formula & space group & theory & remark & result \\
\hline
hexagonal CSn & P63/mmc, No. 194 & LDA & - & unit-cell volume 78.20 Å³; number of formula units Z 2 \\
cubic C6CdN6Ni & Fm-3m, No. 225 & r2SCAN & - & unit-cell volume (Z = 4) 1227 Å³ \\
stannite CoCu2S4Si & - & r2SCAN & - & unit-cell volume 280.4 Å³; number of formula units Z 2; volume per atom 17.53 Å³ \\
hexagonal Li3Sb & - & WC & - & unit-cell volume (Z = 2) 157.8 Å³ \\
trigonal Au2BiInPt & P3m1, No. 156 & r2SCAN+rVV10 & - & unit-cell volume (10 atoms) 241.6 Å³; volume per atom 24.16 Å³ \\
rhombohedral GeSe3Ti & R-3, No. 148 & rVV10 & - & unit-cell volume (hexagonal axes, 30 atoms) 707.8 Å³; volume per atom 23.59 Å³ \\
orthorhombic CuGeO3 & Pmma, No. 51 & HSE06 & - & unit-cell volume 131.8 Å³; number of atoms in the cell 10 \\
monoclinic As2Ge5Te8 & C2, No. 5 & r2SCAN+rVV10 & - & unit-cell volume 819.6 Å³; number of formula units Z 2 \\
orthorhombic Ge4PbSi3 & Amm2, No. 38 & LAK & - & unit-cell volume (16 atoms) 395.4 Å³ \\
CrCoPd6 & P4/mmm & PET-OMat-S (machine-learned potential) & not the ground state & unit-cell volume 116.3 Å³; number of formula units Z 1 \\
trigonal IO6PtRb & P312, No. 149 & MACE-MPA-0 (machine-learned potential) & - & unit-cell volume (9 atoms) 155.2 Å³ \\
HfCuAg & I4mm & AM05 & - & unit-cell volume 97.34 Å³; number of atoms in the cell 6; volume per atom 16.22 Å³ \\
orthorhombic ordered GeSb0.5As1.5 & Pbam, No. 55 & r2SCAN+rVV10 & - & unit-cell volume (24 atoms) 604.3 Å³ \\
monoclinic C15H18NOP & P21, No. 4 & r2SCAN+rVV10 & - & unit-cell volume (Z = 2) 666.7 Å³; volume per atom 9.260 Å³ \\
Si2STeSe2 & Cm & LDA & - & unit-cell volume 331.3 Å³; number of formula units Z 2 \\
monoclinic Cu5Mg3O8 & Pm, No. 6 & MACE-MPA-0 (machine-learned potential) & - & unit-cell volume (Z = 1) 190.2 Å³ \\
trigonal Hg2NaSb2Tl & P-3m1, No. 164 & vdW-DF2 & - & unit-cell volume (6 atoms) 207.2 Å³ \\
zinc-blende MnSe & - & HSE06 & - & unit-cell volume (8 atoms) 211.8 Å³; volume per atom 26.48 Å³ \\
orthorhombic Ge2PbSi & Pmm2, No. 25 & PBEsol & - & unit-cell volume 208.4 Å³; number of formula units Z 2 \\
WPt & Pmma & EAM (force field) & - & unit-cell volume 67.01 Å³; number of formula units Z 2 \\
cubic PbRa2 & Fm-3m, No. 225 & HSE06 & - & unit-cell volume 668.0 Å³; number of atoms in the cell 12 \\
spinel CuRh2S4 & - & vdW-DF3-opt2 & - & unit-cell volume 942.5 Å³; number of atoms in the cell 56 \\
monoclinic CoCu2F9Rb3 & C2, No. 5 & r2SCAN+U & - & unit-cell volume (Z = 2) 419.7 Å³; volume per atom 13.99 Å³ \\
monoclinic ClHHgOSe8Zn8 & P21/m, No. 11 & HSE06+D3 & - & unit-cell volume (40 atoms) 845.6 Å³ \\
ZrMo2Be2 & P4/mbm & r2SCAN & - & unit-cell volume (10 atoms) 137.2 Å³ \\
tetragonal Br5ClK2Ru & I4mm, No. 107 & PET-OMat-S (machine-learned potential) & - & unit-cell volume 569.2 Å³; number of atoms in the cell 18; volume per atom 31.62 Å³ \\
Ti4Al2CN & P-3m1 & WC & - & unit-cell volume (8 atoms) 106.5 Å³ \\
monoclinic AlBiO3 & P21/m, No. 11 & HSE06 & - & unit-cell volume (Z = 2) 131.8 Å³ \\
Ba4Mg3 & I4/mmm & MACE-MPA-0 (machine-learned potential) & - & unit-cell volume (14 atoms) 617.3 Å³ \\
tetragonal Hf2O8TiZr & I-4, No. 82 & MACE-MPA-0 (machine-learned potential) & - & unit-cell volume (24 atoms) 269.5 Å³ \\
Pt2CuAl3 & P-3m1 & r2SCAN-L & - & unit-cell volume 84.50 Å³; number of formula units Z 1; volume per atom 14.08 Å³ \\
rhombohedral Al3B4N4P3 & R3m, No. 160 & r2SCAN+rVV10 & - & unit-cell volume (hexagonal axes, Z = 3) 451.9 Å³ \\